Simulation summary

Crystal, Symmetry, Method, Volume [Å³/atom]
CsSbSTe, R3m, HSE06, 34.0